DFT results

[PBEsol+SOC] Ra2AuInO4 [P4/mmm, #123]: unit cell volume (8 atoms) = 149.8 Å³, volume per atom = 18.73 Å³
[AFQMC] magnesia: unit cell volume (8 atoms) = 74.59 Å³, volume per atom = 9.324 Å³
[r2SCAN+D3] BeI2 [I41/acd]: unit cell volume = 3200 Å³, number of formula units Z = 32
[r2SCAN] NaPbNdIrO6 [P21, #4]: unit cell volume (Z = 2) = 266.0 Å³, volume per atom = 13.30 Å³